## tantalum germanide (Ta5Ge3) (#140)
r²SCAN results
unit cell volume (32 atoms): 528.0 Å³

## In3BN2P2 (Pm)
r²SCAN results
unit cell volume (Z = 1): 134.8 Å³

## BaSrSiSe4 (P21/m)
r2SCAN+rVV10 results
unit cell volume: 403.1 Å³
number of formula units Z: 2

## SrMgPt (P4/nmm)
r²SCAN results
unit cell volume (6 atoms): 147.2 Å³

## Ga3P2As (#21)
GFN1-xTB (tight binding) results
unit cell volume (Z = 4): 550.5 Å³
volume per atom: 22.94 Å³

## YAgO2 (R-3m)
r²SCAN results
unit cell volume (hexagonal axes): 170.8 Å³
number of atoms in the cell: 12

## Ge3Se2S (#38)
rev-vdW-DF2 results
unit cell volume: 277.5 Å³
number of formula units Z: 2

## magnesium copper silver antimonide (Mg4CuAg3Sb4) (#9)
r²SCAN results
unit cell volume: 1041 Å³
number of atoms in the cell: 48

## B2 thorium monotelluride
r2SCAN+rVV10 results
unit cell volume (Z = 1): 56.86 Å³
volume per atom: 28.43 Å³

## cobalt nickel silicide (CoNi2Si6) (#69)
GFN1-xTB (tight binding) results
unit cell volume: 518.6 Å³
number of formula units Z: 4

## RhNi3Cu4 (I4/mmm)
r²SCAN results
unit cell volume: 182.8 Å³
number of formula units Z: 2

## CdTlFBr2 (#11)
r2SCAN+rVV10 results
unit cell volume (Z = 2): 267.6 Å³
volume per atom: 26.76 Å³